{"compound": "W₂CGe", "space_group": "R-3m", "method": "DFT (r2SCAN)", "unit cell volume (hexagonal axes) [Å³]": 161.6, "number of formula units Z": 3}
{"compound": "BiSc₄IrSb₄I₃₀", "space_group": "P1", "method": "r2SCAN+rVV10", "unit cell volume (40 atoms) [Å³]": 1593}
{"compound": "K2CrS2", "space_group": "Ibam", "method": "r2SCAN+rVV10", "unit cell volume [Å³]": 522.2, "number of atoms in the cell": 20, "volume per atom [Å³]": 26.11}
{"compound": "FeRu", "space_group": "P4/mmm", "method": "DFT (PBEsol)", "remark": "doubtful", "unit cell volume (2 atoms) [Å³]": 23.42}
{"compound": "3R-indium monoselenide", "method": "SevenNet-l3i5+D3(BJ) (machine-learned potential)", "unit cell volume (hexagonal axes) [Å³]": 357.4, "number of formula units Z": 6}
{"compound": "Mg₂Si₅O₁₂", "space_group": "I222", "method": "DFT (r2SCAN)", "unit cell volume (Z = 2) [Å³]": 530.9}
{"compound": "Mg4PAsI2", "space_group": "P2/m", "method": "DFT (r2SCAN)", "unit cell volume (8 atoms) [Å³]": 195.1, "volume per atom [Å³]": 24.39}
{"compound": "Ga₂SiO₅", "space_group": "Cmcm", "method": "DFT (r2SCAN)", "unit cell volume [Å³]": 322.1, "number of atoms in the cell": 32}
{"compound": "Ta₂MoRu₃Si₃", "space_group": "Amm2", "method": "DFT (PBEsol)", "unit cell volume (Z = 2) [Å³]": 255.5}
{"compound": "marcasite-type ruthenium diarsenide", "space_group": "Pnnm", "method": "RPBE", "unit cell volume [Å³]": 104.8, "number of atoms in the cell": 6, "volume per atom [Å³]": 17.46}
{"compound": "Hg3BrF", "space_group": "Imm2", "method": "r2SCAN+rVV10", "unit cell volume [Å³]": 266.3, "number of formula units Z": 2, "volume per atom [Å³]": 26.63}
{"compound": "V4Fe5Al", "space_group": "P4/mmm", "method": "DFT (r2SCAN)", "unit cell volume (10 atoms) [Å³]": 122.8, "volume per atom [Å³]": 12.28}
{"compound": "BaAl₂TiO₆", "space_group": "P4/mmm", "method": "MACE-MPA-0 (machine-learned potential)", "unit cell volume (10 atoms) [Å³]": 106.5}
{"compound": "K₄Li₂WNiAs₄", "space_group": "I222", "method": "r2SCAN+rVV10", "unit cell volume (Z = 2) [Å³]": 559.7, "volume per atom [Å³]": 23.32}
{"compound": "Rb₂LiYI₆", "space_group": "Fm-3m", "method": "SevenNet-0 (machine-learned potential)", "unit cell volume [Å³]": 1725, "number of formula units Z": 4, "volume per atom [Å³]": 43.12}
{"compound": "CoFe₂S₄", "space_group": "Imma", "method": "DFT (r2SCAN)", "unit cell volume (Z = 4) [Å³]": 458.1, "volume per atom [Å³]": 16.36}
{"compound": "Ba₇LaO₈", "space_group": "Fm-3m", "method": "r2SCAN+rVV10", "unit cell volume [Å³]": 1300, "number of formula units Z": 4}
{"compound": "ytterbium", "space_group": "Fm-3m", "method": "HSE06+D3", "unit cell volume (4 atoms) [Å³]": 151.5}
{"compound": "Th₅Sc₃", "space_group": "P4/mmm", "method": "DFT (r2SCAN)", "unit cell volume (Z = 1) [Å³]": 237.1}
{"compound": "CoNi₃", "space_group": "I4/mmm", "method": "EAM (force field)", "unit cell volume (Z = 2) [Å³]": 87.70, "volume per atom [Å³]": 10.96}
{"compound": "CdZnTe₂", "space_group": "R3m", "method": "WC", "unit cell volume (hexagonal axes) [Å³]": 738.4, "number of formula units Z": 6, "volume per atom [Å³]": 30.77}
{"compound": "ZrNbTc", "space_group": "I4mm", "method": "DFT (r2SCAN)", "unit cell volume (6 atoms) [Å³]": 107.6, "volume per atom [Å³]": 17.93}
{"compound": "La₃ZnCd", "space_group": "Cmcm", "method": "DFT (r2SCAN)", "unit cell volume (20 atoms) [Å³]": 604.4}
{"compound": "SrTi2O4", "space_group": "Cmcm", "method": "hybrid DFT (HSE06)", "unit cell volume (Z = 4) [Å³]": 326.2}